Simulation summary

| Compound | Space group | Theory | Remark | Result |
|---|---|---|---|---|
| Ba3Cr2O8 | R-3m, no. 166 | r²SCANh | - | volume of the conventional unit cell (hexagonal axes, 39 atoms) 608.8 Å³ |
| Ru3Co | R-3m, no. 166 | DFT (PBEsol) | - | volume of the conventional unit cell (hexagonal axes, Z = 3) 152.6 Å³; volume per atom 12.72 Å³ |
| Ti3SiC2 MAX phase | - | AM05 | - | volume of the conventional unit cell 140.3 Å³; number of formula units Z 2 |
| TaPtAl | F-43m, no. 216 | DFT (PBEsol) | - | volume of the conventional unit cell 217.3 Å³; number of formula units Z 4 |
| GaAl4N2As3 | I-4m2, no. 119 | PBE0 | - | volume of the conventional unit cell (Z = 2) 336.2 Å³; volume per atom 16.81 Å³ |
| Li2ScAgB4 | P-6m2, no. 187 | r²SCAN+rVV10 | - | volume of the conventional unit cell 89.12 Å³; number of formula units Z 1 |
| LiBe2AlS4 | I-42m | r2SCAN meta-GGA | - | volume of the conventional unit cell 267.7 Å³; number of atoms in the cell 16 |
| Sr2Pt2Pd2P3 | I-4m2, no. 119 | r2SCAN meta-GGA | - | volume of the conventional unit cell 340.6 Å³; number of atoms in the cell 18 |
| Be2Ga2SnO7 | Cmc21 | HSE06 hybrid DFT | - | volume of the conventional unit cell 538.1 Å³; number of atoms in the cell 48 |
| Sr3SiO5 | I4/mcm, no. 140 | r2SCAN meta-GGA | - | volume of the conventional unit cell (Z = 4) 510.1 Å³ |
| WC2 | R-3m, no. 166 | PET-OMat-S (machine-learned potential) | - | volume of the conventional unit cell (hexagonal axes, Z = 3) 78.32 Å³ |
| Zr3V2Zn | P4/mmm, no. 123 | PET-OMAD-S (machine-learned potential) | not the ground state | volume of the conventional unit cell 105.9 Å³; number of formula units Z 1 |